DFT results

Ag2GeSe4Sr in Pmn2_1 by r²SCAN+rVV10 shifted to the HSE06 gap -> calculated excess of the optical onset over the energy gap 0.44 eV, lowest photon energy with direct absorption coefficient α_dir ≥ 10 μm⁻¹ 2.68 eV, optical absorption coefficient for vertical transitions at a wavelength of 589 nm 1.5 per μm, ideal solar conversion efficiency of a 0.5 micron thick PV cell without phonon-assisted absorption 16.8 %
ordered Mg0.5Cd0.5Te in P3m1 by r²SCAN+rVV10 shifted to the HSE06 gap -> calculated excess of the optical onset over the energy gap 0.12 eV, lowest photon energy with direct absorption coefficient α_dir ≥ 10 μm⁻¹ 2.69 eV, optical absorption coefficient for vertical transitions at a wavelength of 589 nm 2.5 per μm, ideal solar conversion efficiency of a 0.5 micron thick PV cell without phonon-assisted absorption 21.8 %
HfLi2S3 in C2/m by r²SCAN shifted to the HSE06 gap -> calculated excess of the optical onset over the energy gap 0.71 eV, lowest photon energy with direct absorption coefficient α_dir ≥ 10 μm⁻¹ 3.49 eV, optical absorption coefficient for vertical transitions at a wavelength of 589 nm 0.00 per μm, ideal solar conversion efficiency of a 0.5 micron thick PV cell without phonon-assisted absorption 2.1 %
CuS2SeSrY in Cmcm by r²SCAN shifted to the HSE06 gap -> calculated excess of the optical onset over the energy gap 0.73 eV, lowest photon energy with direct absorption coefficient α_dir ≥ 10 μm⁻¹ 3.86 eV, optical absorption coefficient for vertical transitions at a wavelength of 589 nm 0.00 per μm, ideal solar conversion efficiency of a 0.5 micron thick PV cell without phonon-assisted absorption 6.5 %
CsCuNpS3 in Cmcm by r²SCAN+rVV10 shifted to the HSE06 gap -> calculated excess of the optical onset over the energy gap 0.17 eV, lowest photon energy with direct absorption coefficient α_dir ≥ 10 μm⁻¹ 2.45 eV, optical absorption coefficient for vertical transitions at a wavelength of 589 nm 0.00 per μm, ideal solar conversion efficiency of a 0.5 micron thick PV cell without phonon-assisted absorption 16.8 %
BaPt2S4 in P2_1/m by r²SCAN shifted to the HSE06 gap -> calculated excess of the optical onset over the energy gap 0.18 eV, lowest photon energy with direct absorption coefficient α_dir ≥ 10 μm⁻¹ 2.85 eV, optical absorption coefficient for vertical transitions at a wavelength of 589 nm 0.00 per μm, ideal solar conversion efficiency of a 0.5 micron thick PV cell without phonon-assisted absorption 14.5 %
GaIrS2Sn in Cm by r²SCAN shifted to the HSE06 gap -> calculated excess of the optical onset over the energy gap 0.11 eV, lowest photon energy with direct absorption coefficient α_dir ≥ 10 μm⁻¹ 2.39 eV, optical absorption coefficient for vertical transitions at a wavelength of 589 nm 5.1 per μm, ideal solar conversion efficiency of a 0.5 micron thick PV cell without phonon-assisted absorption 28.4 %
omeiite (As2Os) by r²SCAN shifted to the HSE06 gap -> calculated excess of the optical onset over the energy gap 0.32 eV, lowest photon energy with direct absorption coefficient α_dir ≥ 10 μm⁻¹ 1.90 eV, optical absorption coefficient for vertical transitions at a wavelength of 589 nm 14 per μm, ideal solar conversion efficiency of a 0.5 micron thick PV cell without phonon-assisted absorption 22.6 %
ZrS in I41md by r²SCAN shifted to the HSE06 gap -> calculated excess of the optical onset over the energy gap 0.11 eV, lowest photon energy with direct absorption coefficient α_dir ≥ 10 μm⁻¹ 1.05 eV, optical absorption coefficient for vertical transitions at a wavelength of 589 nm 59 per μm, ideal solar conversion efficiency of a 0.5 micron thick PV cell without phonon-assisted absorption 6.9 %
Na2CaNbF8 in I-4m2 by r²SCAN shifted to the HSE06 gap -> calculated excess of the optical onset over the energy gap 0.10 eV, lowest photon energy with direct absorption coefficient α_dir ≥ 10 μm⁻¹ 6.92 eV, optical absorption coefficient for vertical transitions at a wavelength of 589 nm 0.00 per μm, ideal solar conversion efficiency of a 0.5 micron thick PV cell without phonon-assisted absorption 3.0 %
FeO8P2Sr in P-1 by r²SCAN+U shifted to the HSE06 gap -> calculated excess of the optical onset over the energy gap 0.01 eV, lowest photon energy with direct absorption coefficient α_dir ≥ 10 μm⁻¹ 1.36 eV, optical absorption coefficient for vertical transitions at a wavelength of 589 nm 3.1 per μm, ideal solar conversion efficiency of a 0.5 micron thick PV cell without phonon-assisted absorption 32.1 %
CuRhSe2 in P2_1/m by r²SCAN shifted to the HSE06 gap -> calculated excess of the optical onset over the energy gap 0.57 eV, lowest photon energy with direct absorption coefficient α_dir ≥ 10 μm⁻¹ 1.56 eV, optical absorption coefficient for vertical transitions at a wavelength of 589 nm 38 per μm, ideal solar conversion efficiency of a 0.5 micron thick PV cell without phonon-assisted absorption 15.7 %
La3AuGeSe7 in P63 by r²SCAN+rVV10 shifted to the HSE06 gap -> calculated excess of the optical onset over the energy gap 0.31 eV, lowest photon energy with direct absorption coefficient α_dir ≥ 10 μm⁻¹ 2.90 eV, optical absorption coefficient for vertical transitions at a wavelength of 589 nm 0.00 per μm, ideal solar conversion efficiency of a 0.5 micron thick PV cell without phonon-assisted absorption 12.6 %
C13H14CuN4O2S in P-1 by r²SCAN+rVV10 shifted to the HSE06 gap -> calculated excess of the optical onset over the energy gap 0.24 eV, lowest photon energy with direct absorption coefficient α_dir ≥ 10 μm⁻¹ 2.87 eV, optical absorption coefficient for vertical transitions at a wavelength of 589 nm 0.00 per μm, ideal solar conversion efficiency of a 0.5 micron thick PV cell without phonon-assisted absorption 13.7 %
BaBiIn in P3m1 by r²SCAN shifted to the HSE06 gap + SOC -> calculated excess of the optical onset over the energy gap 0.03 eV, lowest photon energy with direct absorption coefficient α_dir ≥ 10 μm⁻¹ 0.81 eV, optical absorption coefficient for vertical transitions at a wavelength of 589 nm 48 per μm, ideal solar conversion efficiency of a 0.5 micron thick PV cell without phonon-assisted absorption 6.9 %
Mn3O8Pt in R-3m by r²SCAN+U+rVV10 shifted to the HSE06 gap -> calculated excess of the optical onset over the energy gap 0.01 eV, lowest photon energy with direct absorption coefficient α_dir ≥ 10 μm⁻¹ 3.25 eV, optical absorption coefficient for vertical transitions at a wavelength of 589 nm 0.00 per μm, ideal solar conversion efficiency of a 0.5 micron thick PV cell without phonon-assisted absorption 9.6 %
SiTe2 in Ibam by r²SCAN+rVV10 shifted to the HSE06 gap -> calculated excess of the optical onset over the energy gap 1.04 eV, lowest photon energy with direct absorption coefficient α_dir ≥ 10 μm⁻¹ 2.39 eV, optical absorption coefficient for vertical transitions at a wavelength of 589 nm 2.8 per μm, ideal solar conversion efficiency of a 0.5 micron thick PV cell without phonon-assisted absorption 11.2 %
Br4NaTl in Cmcm by r²SCAN+rVV10 shifted to the HSE06 gap -> calculated excess of the optical onset over the energy gap 0.08 eV, lowest photon energy with direct absorption coefficient α_dir ≥ 10 μm⁻¹ 3.22 eV, optical absorption coefficient for vertical transitions at a wavelength of 589 nm 0.00 per μm, ideal solar conversion efficiency of a 0.5 micron thick PV cell without phonon-assisted absorption 8.2 %
Rb3KAu2As2 in Pm by r²SCAN+rVV10 shifted to the HSE06 gap -> calculated excess of the optical onset over the energy gap 0.46 eV, lowest photon energy with direct absorption coefficient α_dir ≥ 10 μm⁻¹ 2.40 eV, optical absorption coefficient for vertical transitions at a wavelength of 589 nm 1.3 per μm, ideal solar conversion efficiency of a 0.5 micron thick PV cell without phonon-assisted absorption 20.2 %
C16H11N5S2 in P-1 by r²SCAN+rVV10 shifted to the HSE06 gap -> calculated excess of the optical onset over the energy gap 0.12 eV, lowest photon energy with direct absorption coefficient α_dir ≥ 10 μm⁻¹ 2.92 eV, optical absorption coefficient for vertical transitions at a wavelength of 589 nm 0.00 per μm, ideal solar conversion efficiency of a 0.5 micron thick PV cell without phonon-assisted absorption 6.6 %
Sc2Te3 in R-3m by r²SCAN+rVV10 shifted to the HSE06 gap -> calculated excess of the optical onset over the energy gap 0.81 eV, lowest photon energy with direct absorption coefficient α_dir ≥ 10 μm⁻¹ 2.04 eV, optical absorption coefficient for vertical transitions at a wavelength of 589 nm 11 per μm, ideal solar conversion efficiency of a 0.5 micron thick PV cell without phonon-assisted absorption 11.9 %
BrI3Tc in P2_1/m by r²SCAN+rVV10 shifted to the HSE06 gap -> calculated excess of the optical onset over the energy gap 0.11 eV, lowest photon energy with direct absorption coefficient α_dir ≥ 10 μm⁻¹ 1.82 eV, optical absorption coefficient for vertical transitions at a wavelength of 589 nm 35 per μm, ideal solar conversion efficiency of a 0.5 micron thick PV cell without phonon-assisted absorption 29.5 %
VSb2Se4 in C2/m by r²SCAN+rVV10 shifted to the HSE06 gap -> calculated excess of the optical onset over the energy gap 0.20 eV, lowest photon energy with direct absorption coefficient α_dir ≥ 10 μm⁻¹ 1.92 eV, optical absorption coefficient for vertical transitions at a wavelength of 589 nm 13 per μm, ideal solar conversion efficiency of a 0.5 micron thick PV cell without phonon-assisted absorption 27.8 %
Na3LiNp2N6 in C2/m by r²SCAN shifted to the HSE06 gap -> calculated excess of the optical onset over the energy gap 0.16 eV, lowest photon energy with direct absorption coefficient α_dir ≥ 10 μm⁻¹ 2.38 eV, optical absorption coefficient for vertical transitions at a wavelength of 589 nm 0.00 per μm, ideal solar conversion efficiency of a 0.5 micron thick PV cell without phonon-assisted absorption 16.4 %
Ba6ClH2N3 in P-3m1 by r²SCAN+rVV10 shifted to the HSE06 gap -> calculated excess of the optical onset over the energy gap 0.34 eV, lowest photon energy with direct absorption coefficient α_dir ≥ 10 μm⁻¹ 2.87 eV, optical absorption coefficient for vertical transitions at a wavelength of 589 nm 0.20 per μm, ideal solar conversion efficiency of a 0.5 micron thick PV cell without phonon-assisted absorption 15.2 %
Bi2IO4Sc in P4/mmm by r²SCAN shifted to the HSE06 gap -> calculated excess of the optical onset over the energy gap 0.61 eV, lowest photon energy with direct absorption coefficient α_dir ≥ 10 μm⁻¹ 3.63 eV, optical absorption coefficient for vertical transitions at a wavelength of 589 nm 0.00 per μm, ideal solar conversion efficiency of a 0.5 micron thick PV cell without phonon-assisted absorption 3.9 %
Mn3Cr3O8 in C2/m by r²SCAN+U shifted to the HSE06 gap -> calculated excess of the optical onset over the energy gap 0.25 eV, lowest photon energy with direct absorption coefficient α_dir ≥ 10 μm⁻¹ 4.99 eV, optical absorption coefficient for vertical transitions at a wavelength of 589 nm 0.00 per μm, ideal solar conversion efficiency of a 0.5 micron thick PV cell without phonon-assisted absorption 6.6 %
MoO5V in Cm by r²SCAN+U shifted to the HSE06 gap -> calculated excess of the optical onset over the energy gap 0.11 eV, lowest photon energy with direct absorption coefficient α_dir ≥ 10 μm⁻¹ 2.53 eV, optical absorption coefficient for vertical transitions at a wavelength of 589 nm 0.00 per μm, ideal solar conversion efficiency of a 0.5 micron thick PV cell without phonon-assisted absorption 12.5 %
C2K2Pt in P-3m1 by r²SCAN shifted to the HSE06 gap + SOC -> calculated excess of the optical onset over the energy gap 0.04 eV, ideal solar conversion efficiency of a 0.5 micron thick PV cell without phonon-assisted absorption 32.3 %
Ag3Cl8Sb in C222 by r²SCAN+rVV10 shifted to the HSE06 gap -> calculated excess of the optical onset over the energy gap 0.09 eV, lowest photon energy with direct absorption coefficient α_dir ≥ 10 μm⁻¹ 1.90 eV, optical absorption coefficient for vertical transitions at a wavelength of 589 nm 9.1 per μm, ideal solar conversion efficiency of a 0.5 micron thick PV cell without phonon-assisted absorption 26.9 %
GeI4Pb in C2/m by r²SCAN+rVV10 shifted to the HSE06 gap -> calculated excess of the optical onset over the energy gap 0.24 eV, lowest photon energy with direct absorption coefficient α_dir ≥ 10 μm⁻¹ 3.31 eV, optical absorption coefficient for vertical transitions at a wavelength of 589 nm 0.00 per μm, ideal solar conversion efficiency of a 0.5 micron thick PV cell without phonon-assisted absorption 5.4 %
CeK2O4Pu in P2/m by r²SCAN+U shifted to the HSE06 gap -> calculated excess of the optical onset over the energy gap 0.01 eV, lowest photon energy with direct absorption coefficient α_dir ≥ 10 μm⁻¹ 2.85 eV, optical absorption coefficient for vertical transitions at a wavelength of 589 nm 0.00 per μm, ideal solar conversion efficiency of a 0.5 micron thick PV cell without phonon-assisted absorption 14.4 %